Calculated properties

formula, system, theory, softest optical mode frequency at q = 0 (negative if unstable) [1/cm]
hexagonal close-packed elemental lithium, strained +1.8% in shear between [11-20] and [1-100], PET-OMat-S (machine-learned potential), 105.0